Computed values

crystal, symmetry, theory, result, expt.
CsRuS₂O₈, "R-3, No. 148", r2SCAN meta-GGA, energy above the convex hull 0.0 meV atom⁻¹; cohesive energy per atom 4.47 eV per atom; ρ 3.92 g/cm^3, -
CsIrO4, C2/c, r2SCAN meta-GGA, energy above the convex hull 19 meV atom⁻¹; cohesive energy per atom 4.20 eV per atom; ρ 5.39 g/cm^3; formation energy with SOC -1.015 eV per atom, -
C₃H₉In, "R-3, No. 148", r2SCAN+rVV10, energy above the convex hull 160 meV atom⁻¹; cohesive energy per atom 3.66 eV per atom; ρ 1.85 g/cm^3, -
RbEuS₂O₈, "C2/c, No. 15", r2SCAN meta-GGA, energy above the convex hull 0.0 meV atom⁻¹; cohesive energy per atom 4.76 eV per atom; ρ 4.20 g/cm^3, -
Al₂SeO₆, "Pnnm, No. 58", r2SCAN meta-GGA, energy above the convex hull 38 meV atom⁻¹; cohesive energy per atom 5.05 eV per atom; ρ 4.49 g/cm^3, -
RbLi2YCl6, R-3, r2SCAN+rVV10, energy above the convex hull 34 meV atom⁻¹; cohesive energy per atom 4.02 eV per atom; ρ 2.34 g/cm^3, -
TlKCs₂Sb₂, "Ibam, No. 72", r2SCAN+rVV10, energy above the convex hull 3 meV atom⁻¹; cohesive energy per atom 2.26 eV per atom; ρ 4.87 g/cm^3; formation energy with SOC -0.534 eV per atom, -
Ce₂OCl₃, "C2/m, No. 12", r2SCAN+U, energy above the convex hull 2 meV atom⁻¹; ρ 4.41 g/cm^3, -
NpIn₂RbI₆, "R3, No. 146", r2SCAN+rVV10, energy above the convex hull 70 meV atom⁻¹; cohesive energy per atom 3.04 eV per atom; ρ 4.65 g/cm^3; formation energy with SOC -1.021 eV per atom, -
magnesium dodecaboride, "Fm-3m, No. 225", r2SCAN meta-GGA, energy above the convex hull 90 meV atom⁻¹; cohesive energy per atom 5.86 eV per atom; ρ 2.50 g/cm^3, MgB12 (phase not stated): density 2.44 g/cm³ (pycnometry)
BiRbCs₂, "P6₃/mmc, No. 194", r2SCAN+rVV10, energy above the convex hull 15 meV atom⁻¹; cohesive energy per atom 1.75 eV per atom; ρ 4.31 g/cm^3; formation energy with SOC -0.515 eV per atom, -
Sr₅P₃F, "P6₃/mcm, No. 193", r2SCAN+rVV10, energy above the convex hull 0.0 meV atom⁻¹; cohesive energy per atom 4.16 eV per atom; ρ 4.02 g/cm^3, -